DFT results

formula; space group; case; theory; median mean free path of heat carriers [nm]; median group speed of heat-conducting phonon modes [km s⁻¹]; thermal-conductivity-weighted median phonon lifetime [ps]
La4Bi2O9; P1, #1; evaluated at temperature T = 300 K; DFT-r2SCAN; 23; 1.8; 11